DFT results

We ran optB88-vdW on hexagonal close-packed Mg (remark: the same as without the splitting, since it has no polar mode) and found that its highest Γ phonon frequency (with NAC) is 237 1/cm.
We ran LDA on rutile ZnF2 [P42/mnm] and found that its highest Γ phonon frequency (with NAC) is 534 1/cm.
When Ta2AlC MAX phase [P63/mmc] is calculated with optB88-vdW (remark: the same as without the splitting, since it is a metal in optB88-vdW), the highest Γ phonon frequency (with NAC) is 652 1/cm.